DFT results

Calculations on Li$_2$SrCu$_2$P$_2$ (R$\bar{3}$m) with DFT-r2SCAN yield a density of 4.22 g/cm3, an E$_{hull}$ (compound itself excluded from the hull) of -14 meV/atom, an energy of cohesion of 3.58 eV atom⁻¹ and a density of states at the Fermi energy of 0.14 per eV per atom.
Calculations on NiLiSbO4 (Imma, orthorhombic) with r2SCAN+rVV10 yield a density of 5.41 g/cm3, an E$_{hull}$ (compound itself excluded from the hull) of 16 meV/atom and an energy of cohesion of 4.63 eV atom⁻¹.